Pd<sub>3</sub>Au<sub>2</sub>Sn (P2/m, #10) by PBEsol+DMFT → Sommerfeld coefficient γ 3.102 mJ/(mol K²)
ZrTi2CuIn2 (I4/mmm) by PBEsol+DMFT → Sommerfeld coefficient γ 14.982 mJ/(mol K²)
HfTiGe<sub>2</sub> (R-3m, #166) by PBEsol+DMFT → Sommerfeld coefficient γ 2.632 mJ/(mol K²)
Mn<sub>2</sub>Fe<sub>3</sub>Al<sub>3</sub> (Immm, #71), (010) facet, slab thickness = 5.9 Å by PBEsol+DMFT → Sommerfeld coefficient γ 89.36 mJ/(mol K²)
Nb<sub>4</sub>GaC<sub>2</sub>P (P-6m2, #187) by PBEsol+DMFT → Sommerfeld coefficient γ 7.688 mJ/(mol K²)
V3MoS5Se3 (P3m1), on the lattice of W3MoS5Se3 by PBEsol+DMFT → Sommerfeld coefficient γ 40.52 mJ/(mol K²)
Ag<sub>8</sub>Ni (I4/mmm, #139) by PBEsol+DMFT → Sommerfeld coefficient γ 10.233 mJ/(mol K²)
Pb<sub>3</sub>Nb<sub>2</sub>ZrO<sub>9</sub> (P-3m1, #164) by PBEsol+DMFT → Sommerfeld coefficient γ 16.08 mJ/(mol K²)
ErZrCo<sub>2</sub> (P4/mmm, #123) by PBEsol+DMFT → Sommerfeld coefficient γ 14.856 mJ/(mol K²)
Ti<sub>2</sub>VAu (P4/mmm, #123) by PBEsol+DMFT → Sommerfeld coefficient γ 13.064 mJ/(mol K²)
AuPd (Pmmn, #59) by PBEsol+DMFT → Sommerfeld coefficient γ 1.576 mJ/(mol K²)
distrontium copper trioxide (Sr<sub>2</sub>CuO<sub>3</sub>) (Immm, #71) by PBEsol+DMFT → Sommerfeld coefficient γ 2.724 mJ/(mol K²)
Co<sub>3</sub>CuNi<sub>4</sub> (P4/mmm, #123) by PBEsol+DMFT → Sommerfeld coefficient γ 164.56 mJ/(mol K²)
Hf2NbC3 (P-3m1), -0.8% uniaxial strain along [0001] by PBEsol+DMFT → Sommerfeld coefficient γ 3.936 mJ/(mol K²)
TaRhCu4 (F-43m) by PBEsol+DMFT → Sommerfeld coefficient γ 3.696 mJ/(mol K²)
Zr<sub>2</sub>TaNbGe<sub>2</sub> (Immm, #71) by PBEsol+DMFT → Sommerfeld coefficient γ 6.858 mJ/(mol K²)
Ni<sub>8</sub>Al (I4/mmm, #139), (001) facet, slab thickness = 5.2 Å by PBEsol+DMFT → Sommerfeld coefficient γ 237.06 mJ/(mol K²)
Mo<sub>3</sub>S<sub>4</sub>Se<sub>2</sub> (Cm, #8) by PBEsol+DMFT → Sommerfeld coefficient γ 5.985 mJ/(mol K²)
CoPt<sub>3</sub>Ni<sub>2</sub> (C2/m, #12), (100) facet, slab thickness = 19.4 Å by PBEsol+DMFT → Sommerfeld coefficient γ 93.24 mJ/(mol K²)
Co<sub>2</sub>PtNi<sub>8</sub> (C2/m, #12), (001) facet, slab thickness = 5.4 Å by PBEsol+DMFT → Sommerfeld coefficient γ 407.7 mJ/(mol K²)
WMn2Pt (P4/mmm), -0.8% uniaxial strain along [110] by PBEsol+DMFT → Sommerfeld coefficient γ 26.492 mJ/(mol K²)
CaFeSn<sub>3</sub> (I4mm, #107), (100) facet, slab thickness = 9.4 Å by PBEsol+DMFT → Sommerfeld coefficient γ 40.805 mJ/(mol K²)
FeB-type titanium monosilicide (TiSi) (Pnma, #62) by PBEsol+DMFT → Sommerfeld coefficient γ 1.358 mJ/(mol K²)
Hf<sub>2</sub>Nb<sub>2</sub>CN<sub>2</sub> (Imm2, #44) by PBEsol+DMFT → Sommerfeld coefficient γ 5.621 mJ/(mol K²)